tetragonal Y$_{4}$Ag$_{3}$ in I4/mmm; DFT-r2SCAN; energy above hull (E$_{hull}$): 70 meV atom⁻¹; cohesive energy E$_{c}$: 3.79 eV per atom; DOS(E$_{F}$): 0.68 per eV per atom; Sommerfeld parameter γ from the bare DOS at E$_{F}$: 11.13 mJ/(mol K²); theoretical density: 6.32 g/cm³
Y4AgGa12 in Im-3m; DFT-r2SCAN; energy above hull (E$_{hull}$): 14 meV atom⁻¹; cohesive energy E$_{c}$: 3.68 eV per atom; DOS(E$_{F}$): 0.34 per eV per atom; Sommerfeld parameter γ from the bare DOS at E$_{F}$: 13.6 mJ/(mol K²); theoretical density: 6.69 g/cm³